PBEsol+D3(BJ) run on PSeO (I4/mmm) finished: conventional cell volume = 170.2 Å³, number of atoms in the cell = 12
r²SCAN run on Ti8Nb (I4/mmm) finished: unit cell volume (Z = 2) = 313.7 Å³
r²SCAN run on CdSnCu2O4 (Pmm2) finished: unit cell volume = 120.9 Å³, number of formula units Z = 1, volume per atom = 15.11 Å³
PET-OMat-S (machine-learned potential) run on Ni3In (Pm-3m) finished: volume of the unit cell = 51.99 Å³, number of formula units Z = 1, volume per atom = 13.00 Å³
LDA run on stannite CCdTS finished: unit cell volume (16 atoms) = 323.5 Å³
LDA run on SnGe2Se3 (Cm) finished: unit cell volume (12 atoms) = 276.8 Å³
BLYP run on bcc potassium metal (remark: doubtful: the pseudopotential, basis or grid may have caused an error) finished: unit cell volume = 132.7 Å³, number of atoms in the cell = 2
r²SCAN run on Lu3In5 (Cmmm) finished: cell volume = 387.8 Å³, number of atoms in the cell = 16
HSE run on Ba2Al4Si3Sn (P-4m2) finished: volume of the conventional unit cell = 231.5 Å³, number of atoms in the cell = 10
LDA run on scandium dioxide (ScO2) (I41/amd) finished: conventional cell volume = 160.0 Å³, number of atoms in the cell = 12, volume per atom = 13.33 Å³
r²SCAN run on Na5CuAs2 (R-3m) finished: conventional cell volume (hexagonal axes, 24 atoms) = 534.9 Å³
GGA-PBEsol run on CdSbP (I212121) finished: volume of the unit cell = 306.0 Å³, number of formula units Z = 4
GGA-PBE run on ordered Ga0.5Sc0.5N (R3m) finished: conventional cell volume (hexagonal axes, 12 atoms) = 158.6 Å³, volume per atom = 13.22 Å³
SevenNet-0 (machine-learned potential) run on Pb2ZrTiO6 (Amm2) finished: cell volume V = 287.4 Å³, number of atoms in the cell = 20
r²SCAN run on Ba3Zr2Os2O12 (Pn-3m) finished: unit cell volume (38 atoms) = 537.3 Å³
r2SCAN+rVV10 run on CoRh3Fe2Ga2 (Fmmm) finished: volume of the conventional unit cell = 414.2 Å³, number of formula units Z = 4
LAK run on Ge5Si (P3m1) finished: unit cell volume (6 atoms) = 141.1 Å³
r2SCAN+rVV10 run on Sr2TiSiO6 (Fm-3m) finished: cell volume (Z = 4) = 427.6 Å³
rVV10 run on W3Se2Te4 (P3m1) finished: unit-cell volume = 228.7 Å³, number of formula units Z = 1
GGA-PBEsol run on Li2CrCl4 (C2/m) finished: cell volume V = 264.7 Å³, number of formula units Z = 2
r²SCAN run on NaYVO4F (C2/m) finished: unit cell volume (32 atoms) = 422.7 Å³
HSE run on CsGeSbI6 (P312) finished: cell volume = 459.3 Å³, number of atoms in the cell = 9, volume per atom = 51.03 Å³
r²SCAN run on GaAl3N4 (P-4m2) finished: unit cell volume = 85.30 Å³, number of formula units Z = 1, volume per atom = 10.66 Å³
r²SCAN run on cubic cesium lead trichloride (Pm-3m) finished: volume of the conventional unit cell = 182.6 Å³, number of formula units Z = 1, volume per atom = 36.53 Å³